Computed values

DFT (PBE) gives Pb₂LaTaO₆ (space group No. 148) a unit cell volume (hexagonal axes) of 477.8 Å³ and a number of formula units Z of 3. DFT (r2SCAN) gives Mn₃Ta₆O₁₁ (space group No. 164) a unit cell volume of 243.2 Å³ and a number of formula units Z of 1. DFT (LDA) gives SrBiAsO₆ (space group No. 149) a unit cell volume of 123.4 Å³ and a number of formula units Z of 1. PET-OMat-S (machine-learned potential) gives CoMnS3 (space group P21/m) a unit cell volume (10 atoms) of 155.4 Å³. DFT (PBEsol) gives RbZnP (space group No. 187) a unit cell volume (Z = 1) of 76.44 Å³. revPBE gives V₂CAs (space group No. 194) a unit cell volume (Z = 2) of 96.64 Å³ and a volume per atom of 12.08 Å³. PET-OMat-S (machine-learned potential) predicts that CrCo3 (space group Pm-3m) has a unit cell volume of 42.90 Å³ and a number of formula units Z of 1. CHGNet 0.3.0 (machine-learned potential) gives ZrGeO₄ (space group No. 88) a unit cell volume (24 atoms) of 261.2 Å³. r²SCAN+rVV10 gives Fr₂SnTeSe₂ (space group No. 12) a unit cell volume (24 atoms) of 1031 Å³ and a volume per atom of 42.95 Å³. DFT (r2SCAN) gives ScYO3 (space group R-3) a unit cell volume (hexagonal axes, 30 atoms) of 393.1 Å³ and a volume per atom of 13.10 Å³. PET-MAD-S 1.6 (machine-learned potential) predicts that Na₃HF₂ (space group No. 164) has a unit cell volume of 74.99 Å³ and a number of atoms in the cell of 6. r²SCANh gives SrPbSe₂ (space group No. 166) a unit cell volume (hexagonal axes) of 362.4 Å³ and a number of formula units Z of 3. DFT (PBEsol) predicts that ZnPt₂In (space group No. 63) has a unit cell volume (Z = 4) of 251.8 Å³ and a volume per atom of 15.74 Å³. PET-OMat-S (machine-learned potential) predicts that Ga2NP (space group P3m1) has a unit cell volume (4 atoms) of 64.49 Å³. DFT (PBEsol) predicts that Mg₃ZnSe₄ (space group No. 215) has a unit cell volume of 201.4 Å³ and a number of formula units Z of 1. DFT (PBE) gives Ca₂Ni₁₂As₇ (space group No. 174) a unit cell volume (Z = 1) of 292.5 Å³. DFT (r2SCAN) gives B2 TiPt (space group No. 221) a unit cell volume (Z = 1) of 31.70 Å³ and a volume per atom of 15.85 Å³. DFT (PBEsol) predicts that V₄Fe₅Al (space group No. 123) has a unit cell volume of 113.8 Å³, a number of formula units Z of 1 and a volume per atom of 11.38 Å³. DFT (PBEsol) gives Sc₂In₂AlN₅ (space group No. 160) a unit cell volume (hexagonal axes) of 334.8 Å³ and a number of formula units Z of 3. LDA+U predicts that Mn₂CoZnF₈ (space group No. 10) has a unit cell volume of 136.3 Å³, a number of formula units Z of 1 and a volume per atom of 11.36 Å³. r²SCAN+rVV10 predicts that Cs₃(OH)₃·2H₂O (space group No. 38) has a unit cell volume of 409.5 Å³, a number of atoms in the cell of 30 and a volume per atom of 13.65 Å³. DFT (r2SCAN) predicts that Cs₂CdZn₂O₄ (space group No. 12) has a unit cell volume of 314.0 Å³ and a number of formula units Z of 2. DFT (PBEsol) gives LaOsAl₄ (space group No. 51) a unit cell volume of 228.8 Å³, a number of formula units Z of 2 and a volume per atom of 19.06 Å³. DFT (PBEsol) gives WMn2Ni (space group P4/mmm) a unit cell volume (4 atoms) of 46.73 Å³.